Computed values

Sr2GeO3 in #14 by DFT-r2SCAN → unit-cell volume 394.3 Å³, number of atoms in the cell 24, volume per atom 16.43 Å³
ThWO4(TeO3) in #14 by DFT-r2SCAN → unit cell volume 543.6 Å³, number of formula units Z 4
CdHgS2 in #115 by PET-MAD-S 1.6 (machine-learned potential) → cell volume 103.1 Å³, number of formula units Z 1, volume per atom 25.78 Å³
NbMoAl6 in P4/mmm by SevenNet-0 (machine-learned potential) → unit cell volume 124.7 Å³, number of formula units Z 1
Ta8Al7 in P42/mnm by DFT-r2SCAN → volume of the unit cell 506.7 Å³, number of formula units Z 2
FeCoPt6Ni6 in #8 by DFT-r2SCAN → cell volume V (Z = 2) 366.9 Å³
Ca2CdAsBi in Cmc21 by MACE-MPA-0 (machine-learned potential) → conventional cell volume (Z = 4) 568.2 Å³
Ru3Ir2PdNi6 in Pmm2 by DFT-PBEsol → volume of the conventional unit cell (Z = 1) 146.1 Å³, volume per atom 12.18 Å³
RbTbSe2 in #166 by r2SCAN+D4 → volume of the conventional unit cell (hexagonal axes) 366.7 Å³, number of formula units Z 3, volume per atom 30.56 Å³
UCo2Si2 in #139 by DFT-r2SCAN → unit cell volume 147.8 Å³, number of formula units Z 2
Ba3AsClBr2 in P4/mmm by PET-OMat-S (machine-learned potential) → cell volume (7 atoms) 289.3 Å³
double perovskite Ba2ScNbO6 in Fm-3m by PET-OMat-S+D3(BJ) (machine-learned potential) → unit-cell volume 567.9 Å³, number of atoms in the cell 40
YVO3 in C2/c by r2SCAN+U → conventional cell volume 457.2 Å³, number of formula units Z 8
Rb2HfF6 in P-3m1 by DFT-PBE → conventional cell volume 165.4 Å³, number of formula units Z 1, volume per atom 18.37 Å³
Na2Zn(OH)4 in #14 by DFT-r2SCAN → unit cell volume 418.4 Å³, number of atoms in the cell 44
PtSeBr in #12 by r2SCAN+rVV10 → unit cell volume (Z = 4) 300.7 Å³
HgZn17PdTe18 in Pmn21 by DFT-r2SCAN → unit cell volume (Z = 2) 2105 Å³
MgFe2O3 in #71 by DFT-r2SCAN → unit-cell volume 114.8 Å³, number of atoms in the cell 12
LaNbSe4 in #88 by DFT-PBEsol → unit cell volume (24 atoms) 659.9 Å³, volume per atom 27.50 Å³
Mg12Ni2Sn3 in #139 by DFT-r2SCAN → conventional cell volume 705.5 Å³, number of atoms in the cell 34
LaSnC in #129 by DFT (LDA) → unit cell volume 134.8 Å³, number of formula units Z 2
YNi5 in P6/mmm by SevenNet-l3i5 (machine-learned potential) → unit cell volume 81.48 Å³, number of atoms in the cell 6
Sr2CuAgP2 in #187 by PET-OMat-S (machine-learned potential) → unit-cell volume (Z = 1) 134.9 Å³
TiSiO4 in P63mc by rigid-ion Morse (force field) → unit-cell volume (Z = 2) 240.2 Å³
LiSrN in #131 by r2SCAN+rVV10 → volume of the conventional unit cell (6 atoms) 107.1 Å³
Ra2TaMoO6 in #225 by r2SCAN+U → volume of the conventional unit cell (Z = 4) 576.8 Å³, volume per atom 14.42 Å³
FeRh5Ga4 in P4/mmm by r2SCAN+rVV10 → unit cell volume (Z = 1) 133.5 Å³, volume per atom 13.35 Å³
RhAs3 in #204 by r2SCAN+rVV10 → unit cell volume (Z = 8) 608.3 Å³
ordered W0.75Mo0.25O3 in #8 by PET-OMAD-S (machine-learned potential) → unit cell volume (32 atoms) 446.4 Å³, volume per atom 13.95 Å³
Mg2SnSiAs4 in #82 by LAK → unit cell volume (16 atoms) 419.9 Å³
CaYPt4In2 in P-6m2 by DFT-PBEsol → conventional cell volume 158.5 Å³, number of formula units Z 1
Sc5Ta2N8 in C2/m by DFT-r2SCAN → volume of the conventional unit cell (Z = 2) 353.1 Å³, volume per atom 11.77 Å³